InLiSbS4 (space group Imma)
functional: r2SCAN meta-GGA
mean atomic volume: 22.4 Å³ per atom

GaScN2 (space group P4/nmm)
functional: GGA-PBEsol
mean atomic volume: 10.4 Å³ per atom

Sn2GeSiO8 (space group C2/m)
functional: SevenNet-0+D3(BJ) (machine-learned potential)
mean atomic volume: 10.5 Å³ per atom

SrSb2SnO6 (space group R3), at a pressure of 4 GPa
functional: GGA-PBEsol
mean atomic volume: 14.4 Å³ per atom